First-principles data

Within DFT-PBEsol, TiGe [F4̄3m] is found to have a cell volume (8 atoms) of 191.2 Å³.